1. RuCo4Ni5 (space group P3m1, #156): DFT-LDA (remark: another spin order may be lower) total spin moment 8.72 μB per formula unit
2. SrPdN (space group P63/mmc, #194): r2SCAN meta-GGA total spin moment 0.00 μB per formula unit
3. TlMnZrF7 (space group Cmcm, #63): PBE+U (remark: other calculations of this phase find no net moment) total spin moment 5.0 μB per formula unit
4. Mg2CdB30C6N24 (space group P-3): r2SCAN meta-GGA total spin moment 0.00 μB per formula unit